{"formula": "Ga2MgN4Si", "sg": "I-42m", "case": "+1.5% biaxial strain parallel to (001)", "xc": "r2SCAN meta-GGA", "lowest optical phonon at the zone centre (negative if imaginary) [cm⁻¹]": 211.7, "mean lattice thermal conductivity at 300 K [W/(m K)]": 73.78, "lattice thermal conductivity across the c axis at 300 K [W/(m K)]": 76.15, "lattice thermal conductivity along the c axis at 300 K [W/(m K)]": 69.04, "mean lattice thermal conductivity at 300 K with a single isotope of each element [W/(m K)]": 78.51}
{"formula": "NpPo", "sg": "R-3m", "case": "237Np Mössbauer effect", "xc": "r²SCAN+rVV10", "isomer shift against NpAl2 (Np) [mm/s]": 32}